Formula & Space group & Case & Theory & Result \\
\hline
Ba$_2$GaLiS$_4$ & P2$_1$/m & - & r2SCAN+rVV10 & B/G ratio 2.00; longitudinal speed of sound 4.43 km s⁻¹; sound velocity v$_T$ (shear mode) 2.43 km s⁻¹; mean sound speed 2.70 km s⁻¹; θ$_{Debye}$ 276 K; κ$_{ph}$,min 0.61 W/m·K \\
CaIn$_2$O$_6$Pb & R3 & - & r2SCAN & shortest In–O bond length 2.12 Å; shortest Pb–O bond length 2.17 Å; shortest Ca–O bond length 2.28 Å \\
pyrochlore-type scandium disilicate & - & start: HSE06 & G₀W₀@HSE06 & lowest direct HSE06+G0W0 bandgap 7.33 eV; smallest vertical gap relative to the band gap E$_g$, both from HSE06-based G₀W₀ 0.11 eV \\
Fe$_5$Ir & P4/mmm & (101) surface, 10.7 Å thick & r2SCAN+rVV10 & magnetic moment per atom 2.57 μ_B/atom \\
palladium(II) fluorosulfate & P$\bar{3}$ & at a temperature of 300 K & r2SCAN+rVV10 & upper cut-off frequency enclosing 50% of the integrated spectral thermal conductivity κ(ω) for 100 nm grains 46 cm⁻¹; upper cut-off frequency enclosing 90% of the integrated spectral thermal conductivity κ(ω) for 100 nm grains 143 cm⁻¹ \\
CuF$_2$O$_2$Sr$_2$ & I4/mmm & at a temperature of 600 K & r2SCAN & phonon thermal conductivity (κ$_{ph}$) 3.5 W/m·K; isotopically pure lattice thermal conductivity 3.5 W/m·K; κ$_{ph}$ with boundary scattering for 100 nm grains 2.8 W/m·K; lattice component of thermal diffusivity 1.3 mm²/s; C$_V$/V 2.80 MJ/(m³ K); heat-capacity-weighted anharmonic phonon linewidth as a percentage of frequency 5.6 \\
Mn2TeSe2 & Immm & - & r2SCAN & magnetic moment per atom 1.60 μ_B/atom \\
Al$_4$Ni$_5$V & P4/mmm & - & r2SCAN & volume scaling exponent of the magnetic moment 1.84; modulus of hydrostatic compression 178 GPa \\
AuInZr & P$\bar{6}$2m & - & PBEsol & K$_0$ 133 GPa \\
TiRhGa & P-62m & - & r2SCAN & EFG tensor eigenvalue V$_{zz}$ for Ti -1.28 ×10²¹ V/m²; titanium electric field gradient (EFG) asymmetry parameter 0.18; unsigned quadrupole coupling constant (QCC) of Ti 7.67 MHz; highest ν$_{NQR}$(Ti) 1.64 MHz; EFG tensor eigenvalue V$_{zz}$ for Ga 8.07 ×10²¹ V/m²; gallium electric field gradient (EFG) asymmetry parameter 0.06 \\
Na2PbI4 & Cmmm & - & r2SCAN+rVV10 & root-mean-square displacement of Na along one axis at 0 K 0.080 Å; root-mean-square displacement of Pb along one axis at 0 K 0.043 Å; root-mean-square displacement of I along one axis at 0 K 0.049 Å \\
Ag$_4$InSc$_5$ & P4/mmm & (100) surface, outermost layer 4 Ag (out of Ag$_4$In), subsurface 5 Sc & r2SCAN & work function 4.05 eV \\
PaRb$_2$Se$_6$Y$_2$ & C2/m & - & r2SCAN+rVV10 & n-type DOS effective mass 2.7 m_0; N$_C$ (300 K) 1.1e+20 cm⁻³; CB1–CB2 separation within the CBM spin channel 0.00 eV; spin splitting between the conduction band edges 0.10 eV; hole DOS effective mass 14 m_0; effective valence band density of states (300 K) 1.3e+21 cm⁻³ \\
AgAl$_4$Cu$_3$O$_8$ & R$\bar{3}$m & - & SevenNet-0 (machine-learned potential) & formation enthalpy -2.06 eV atom⁻¹ \\
trigonal SiO$_2$(10$\bar{1}$0)/orthorhombic NdBO$_3$(100) stack & - & - & r2SCAN+rVV10 & shortest film–substrate distance 1.38 Å \\
AgMg$_2$Zn$_3$ & R$\bar{3}$m & - & r2SCAN & shear modulus μ 51.0 GPa; Young modulus 126 GPa; Poisson ratio 0.24; density ρ 5.86 g/cc; modulus of hydrostatic compression 80.0 GPa; elastic anisotropy (universal index) 0.26 \\
BBa$_2$FN$_2$ & Pnma & - & r2SCAN & lattice vibrational free energy at 50 K 64 meV atom⁻¹; lattice vibrational free energy at 100 K 60 meV atom⁻¹; lattice vibrational free energy at 200 K 44 meV atom⁻¹; lattice vibrational free energy at 298 K 19 meV atom⁻¹; lattice vibrational free energy at 600 K -95 meV atom⁻¹; lattice vibrational free energy at 1000 K -300 meV atom⁻¹ \\
Al$_4$Sc$_5$Y & P4/mmm & - & r2SCAN & magnetic moment per atom 0.07 μ_B/atom \\
CH$_6$N$_5$NaO$_3$ & C2/c & - & r2SCAN+rVV10 & m$_h$ at 3° to the (001) plane normal 3.8 m_0; hole eff. mass (3° from a) 6.5 m_0 \\
cubic Si(111)/trigonal AgScSe$_2$(10$\bar{1}$0) stack & - & - & r2SCAN+rVV10 & shortest film–substrate distance 2.34 Å \\
AgBrCs$_2$ & P4/mmm & in the unit cell of Cs$_2$AgI & G0W0+BSE & ground-state direct-exciton binding energy 0.592 eV; lowest bright exciton energy 2.405 eV \\
Cu$_2$HfMg & P4/mmm & - & PBEsol & K$_0$ 89 GPa \\
B$_3$BaF$_{12}$ & P6$_3$/m & - & r2SCAN & EFG tensor eigenvalue V$_{zz}$ for Ba -2.96 ×10²¹ V/m²; barium electric field gradient (EFG) asymmetry parameter 0.00; unsigned quadrupole coupling constant (QCC) of Ba 16.9 MHz; highest ν$_{NQR}$(Ba) 8.45 MHz; EFG tensor eigenvalue V$_{zz}$ for B -0.20 ×10²¹ V/m²; boron electric field gradient (EFG) asymmetry parameter 0.59 \\
Au$_5$Mn & P$\bar{3}$m1 & - & r2SCAN & shear modulus μ 19 GPa; Young modulus 54 GPa \\